First-principles data

Formula & Theory & Share of polar phonons in the pure crystal's scattering of electrons at 300 K [%] & Ratio of the best axis's peak power factor with electrons at 300 K by AMSET to the worst axis's at that doping & Peak power factor with electrons at 300 K by AMSET along the best axis [μW/(cm K²)] & Conductivity with 10¹⁹ electrons per cm³ at 300 K by AMSET [S/cm] & Mobility with 10¹⁹ electrons per cm³ at 300 K by AMSET [cm²/(V s)] \\
\hline
chalcopyrite ZnSiAs$_{2}$ & AMSET without the carriers' screening of phonons (r2SCAN's bands fitted to HSE06's, with spin-orbit coupling) & 90 & 1.2 & 39.6 & 319 & 199 \\